DFT results

Within DFT (r2SCAN), NbFe6P4 in P-6m2, No. 187 is found to have a net magnetic moment μ of 0.00 μ_B/atom.

Within hybrid DFT (HSE06), HoP in Fm-3m, No. 225 (remark: 4f levels left out) is found to have a calculated electronic band gap of 0.00 eV.

Within DFT-PBEsol, Ba2GaTaO6 in Fm-3m, No. 225 (constrained to the Ba2InTaO6 lattice) is found to have a lowest ω_opt(Γ) (< 0 if imaginary) of 100.8 cm-1, a mean electronic dielectric constant ε_∞ of 4.997, a static refractive index n(0) averaged over directions of 2.236 and a birefringence Δn (n_e − n_o) of 0.000.

NiRh2Ga3 in P4/mmm, No. 123 was studied in DFT (r2SCAN), where its net magnetic moment μ equals 0.00 μ_B/atom.

A F dopant on a Se site in Cu2InAlSe4 in I-42m, No. 121 was studied in hybrid DFT (HSE06), where its (+1/0) charge transition level above the VBM equals 0.90 eV, its (+1/0) charge transition level below the CBM equals 0.28 eV, its (0/-1) charge transition level above the VBM equals 0.91 eV and its (0/-1) charge transition level below the CBM equals 0.27 eV.

Within r2SCAN+U, SrCrTi(PO4)3 in R3c, No. 161 is found to have a shear modulus of 58.5 GPa, a Young's modulus E of 153 GPa, a Poisson ratio of 0.31, a density of 3.35 g cm⁻³, a bulk modulus of elasticity of 135 GPa and an elastic anisotropy index Aᵁ of 0.36.

Within DFT (r2SCAN), NaSi in C2/c, No. 15 is found to have a bulk/shear modulus ratio of 1.83, a longitudinal wave velocity of 4.44 km/s, a shear sound velocity of 2.50 km/s, an average sound velocity of 2.78 km/s, a Debye temperature (Θ_D) of 288 K and a minimum lattice thermal conductivity of 0.64 W/(m K).

Within DFT (r2SCAN), FeCo2Ir in P4/mmm, No. 123 is found to have a reflectance at a wavelength of 450 nm of 56 %, a reflectance at a wavelength of 550 nm of 53 %, a reflectance at a wavelength of 633 nm of 59 % and a reflectance at a wavelength of 650 nm of 59 %.

Within r2SCAN+rVV10, Cs2KPaS4 in P2/m, No. 10 is found to have a calculated electronic band gap of 1.80 eV.

Within PET-OMAD-S (machine-learned potential), L10 AuCu in P4/mmm, No. 123 (+2% axial strain along [100] at fixed cross-section) is found to have an energy difference ΔE with respect to the unstrained lattice of 3.255 meV/atom and a tension-positive uniaxial stress of 3.518 GPa.

Within DFT (r2SCAN), HfRuTe in F-43m is found to have a tellurium 5p occupation number per atom of 4.1 and a centroid of the occupied Te 5p PDOS (E_VBM = 0) of -4.69 eV.

Within r2SCAN+U, Cu3ZnMn4O12 in Im-3, No. 204 is found to have a Cu atomic magnetic moment μ(Cu) of -0.66 μB, a Mn atomic magnetic moment μ(Mn) of 2.56 μB and an O atomic magnetic moment μ(O) of -0.06 μB.

Within DFT (r2SCAN), Fe3Co2Ir3 in P4/mmm, No. 123 is found to have an energy of the FM state above the lowest magnetic order (collinear or noncollinear) of 0.0 meV per magnetic atom.

Holes in BaSiO3 in R-3m was studied in HSE06 with spin–orbit coupling, where its S (600 K, doping 1e+18 cm⁻³) equals 680 μV/K, its S (600 K, doping 1e+19 cm⁻³) equals 482 μV/K, its S (600 K, doping 1e+20 cm⁻³) equals 287 μV/K and its S (600 K, doping 1e+21 cm⁻³) equals 119 μV/K.

SmBe2ScS5 in Cmc21 was studied in r2SCAN+rVV10, where its mean atomic volume equals 18.3 Å^3/atom.

Within G0W0@HSE06, La2CuFeO6 in R-3 (start: HSE06) is found to have an E_g (G0W0/HSE06) of 1.85 eV, a minimum direct quasiparticle gap within a single spin channel (G_0W_0, HSE06 starting point) of 2.26 eV, a CBM exchange splitting (G0W0, HSE06 starting point) of 1.70 eV and a VBM spin splitting (G0W0, HSE06 starting point) of 0.73 eV.